Computed values

## C1 La3 Tl1 [Pm-3m]
DFT-r2SCAN results
interband ε2 at 3 eV: 8.7
interband ε2 at 5 eV: 6.0

## Hf2 Rh1 [Fd-3m]
DFT-r2SCAN results
interband ε2 at 0.5 eV: 36
interband ε2 at 0.75 eV: 44
interband ε2 at 1 eV: 47
interband ε2 at 1.25 eV: 34
interband ε2 at 1.5 eV: 23
interband ε2 at 2 eV: 19

## Ba1 Ir2 P2 [C2/c]
DFT-r2SCAN results
interband ε2 at 3 eV: 11
interband ε2 at 5 eV: 7.2

## Pd1 Sn1 Te3 [P21/m]
r2SCAN+rVV10 results
interband ε2 at 0.5 eV: 40
interband ε2 at 0.75 eV: 36
interband ε2 at 1 eV: 34
interband ε2 at 1.25 eV: 29
interband ε2 at 1.5 eV: 25
interband ε2 at 2 eV: 25

## Au1 La1 Se1 [P4/nmm]
r2SCAN+rVV10 results
interband ε2 at 3 eV: 8.5
interband ε2 at 5 eV: 9.3

## In1 O2 Sn1 [R-3m]
DFT-r2SCAN results
interband ε2 at 0.5 eV: 7.4
interband ε2 at 0.75 eV: 7.6
interband ε2 at 1 eV: 8.1
interband ε2 at 1.25 eV: 4.1
interband ε2 at 1.5 eV: 1.8
interband ε2 at 2 eV: 0.98

## LaIr3 [R-3m]
DFT-r2SCAN results
interband ε2 at 0.5 eV: 98
interband ε2 at 0.75 eV: 60
interband ε2 at 1 eV: 49
interband ε2 at 1.25 eV: 43
interband ε2 at 1.5 eV: 46
interband ε2 at 2 eV: 31

## Bi1 Zr7 [Fm-3m]
DFT-r2SCAN results
interband ε2 at 3 eV: 16
interband ε2 at 5 eV: 8.4

## Al1 Au3 Sr2 [Fmmm]
DFT-r2SCAN results
interband ε2 at 3 eV: 3.8
interband ε2 at 5 eV: 5.3

## Ru2 Tl1 Y3 [P4/mmm]
DFT-r2SCAN results
interband ε2 at 0.5 eV: 24
interband ε2 at 0.75 eV: 12
interband ε2 at 1 eV: 27
interband ε2 at 1.25 eV: 25
interband ε2 at 1.5 eV: 17
interband ε2 at 2 eV: 14

## Cu2 Ga2 Ni1 Pd1 Ti2 [P-4m2]
DFT-r2SCAN results
interband ε2 at 0.5 eV: 19
interband ε2 at 0.75 eV: 35
interband ε2 at 1 eV: 36
interband ε2 at 1.25 eV: 32
interband ε2 at 1.5 eV: 23
interband ε2 at 2 eV: 14

## Al2 B1 Co2 La1 [P4/mmm]
DFT-r2SCAN results
interband ε2 at 0.5 eV: 36
interband ε2 at 0.75 eV: 28
interband ε2 at 1 eV: 18
interband ε2 at 1.25 eV: 20
interband ε2 at 1.5 eV: 16
interband ε2 at 2 eV: 13

## ScTi2SnN [P4/mmm]
DFT-r2SCAN results
interband ε2 at 3 eV: 12
interband ε2 at 5 eV: 9.8

## Sm-type yttrium
DFT-r2SCAN results
interband ε2 at 3 eV: 11
interband ε2 at 5 eV: 3.4

## Ca6 Pd5 Zn1 [Immm]
DFT-r2SCAN results
interband ε2 at 3 eV: 4.7
interband ε2 at 5 eV: 4.0